1. Ti3Fe6In2Ga [Immm]: PET-OMat-S (machine-learned potential) unit-cell volume 325.0 Å³, number of atoms in the cell 24
2. Bi8Ga14TiRuO36 [P1]: r²SCANh unit-cell volume (Z = 1) 782.4 Å³, volume per atom 13.04 Å³
3. Sc2Pd2Tl [Cmmm]: DFT (r2SCAN) unit-cell volume (Z = 2) 197.9 Å³
4. ZnCd3Te4 [P-43m]: DFT (PBEsol) unit-cell volume 260.4 Å³, number of formula units Z 1